Calculated properties

[HSE06 with spin–orbit coupling] α-titanium nitride bromide: Seebeck coefficient α at 900 K without doping = 73 uV/K
[OFR2] rhombohedral Nb2CSe2 [#166], under biaxial strain of +1% in the (0001) plane: calculated electronic band gap = 0.00 eV
[PBEsol+D3] cubic Sr2AgAs [#225]: min. optical phonon freq. at Γ (imag. as negative) = 81.62 cm^-1
[r2SCAN meta-GGA] La2MgGeO6 [R-3]: formation energy = -3.12 eV/atom
[r²SCAN+U+rVV10] NiPdF2 [R-3m]: ħω_p = 3.10 eV, square root of the mean-square Fermi velocity = 2.33 ×10⁵ m/s, product of resistivity and mean free path = 17.5 ×10⁻¹⁶ Ω m², lowest Drude plasma frequency = 0.09 eV, plasma frequency along the direction where it is highest = 3.80 eV, product of bulk resistivity and mean free path (ρ_0λ) along the optimal axis = 11.7 ×10⁻¹⁶ Ω m²
[r2SCAN meta-GGA] LaRh4Sn6 [I-42m]: bulk modulus = 117 GPa
[r2SCAN meta-GGA] orthorhombic Sc2HfRu3Si3 [#38]: main component V_zz of the EFG tensor at Sc = -0.99 ×10²¹ V/m², η_Q(Sc) = 0.90, modulus of the scandium nuclear quadrupole coupling e²Qq/h = 5.28 MHz, highest ν_NQR(Sc) = 1.03 MHz, main component V_zz of the EFG tensor at Hf = -4.47 ×10²¹ V/m², η_Q(Hf) = 0.74
[r²SCAN+rVV10] amorphous Se-Si-Ge (32 at.% Si and 25 at.% Ge, balance Se) (remark: a learned potential made the glass): dielectric constant (electronic part) = 9.18, ε(0) = 12.6
[r²SCAN+rVV10 with HSE06 band edges] InSb (110) [F-43m] on top of BaO (100) [Fm-3m]: VBO (film relative to the substrate) = 1.85 eV, CBO (film relative to the substrate) = -1.28 eV
[r²SCAN+rVV10] tetragonal RuBi4 [#125]: ħω_p = 3.55 eV, square root of the mean-square Fermi velocity = 5.00 ×10⁵ m/s, product of resistivity and mean free path = 21.2 ×10⁻¹⁶ Ω m², lowest Drude plasma frequency = 3.06 eV, plasma frequency along the direction where it is highest = 4.37 eV, product of bulk resistivity and mean free path (ρ_0λ) along the optimal axis = 15.0 ×10⁻¹⁶ Ω m²
[r²SCAN+U] monoclinic Ca2FeMoO6 [#14]: density = 4.66 g/cm3, signed distance to the hull of all other phases (positive above) = 15 meV per atom
[r²SCAN+U] hexagonal potassium nickel trichloride [#185]: vib. free energy (50 K) = 27 meV per atom, vib. free energy (100 K) = 22 meV per atom, vib. free energy (200 K) = -1 meV per atom, vib. free energy (298 K) = -35 meV per atom, vib. free energy (600 K) = -182 meV per atom, vib. free energy (1000 K) = -436 meV per atom